Mg3Ni2Ga (space group Fd-3m), (331) surface, no spin / r²SCAN / E_surf: 1.38 J/m^2
monoclinic Au1 Cs1 P1 S1 Se2 (space group C2/m) / r2SCAN+rVV10 / V_zz at the Se nucleus: 41.5 ×10²¹ V/m² / quadrupole asymmetry parameter for selenium: 0.98 / V_zz at the S nucleus: 19.1 ×10²¹ V/m² / quadrupole asymmetry parameter for sulfur: 0.12 / size of the S NMR quadrupolar coupling C_Q: 32.0 MHz / position of the highest-frequency peak in the sulfur NQR spectrum: 16.1 MHz